Compound & Symmetry & Method & Unit cell volume [Å³] & Number of atoms in the cell & Volume per atom [Å³] \\
\hline
Zr2N & I41/amd, #141 & LAK & 203.3 & 12 & 16.94 \\